First-principles data

When the Ca3Cu2Al7 (100) surface (space group C2/m, No. 12) (13.5 Å thick film) is calculated with hybrid DFT (HSE06) (remark: doubtful: it includes the strain energy of another functional's geometry), the surface energy per unit area is 1.03 J m-2.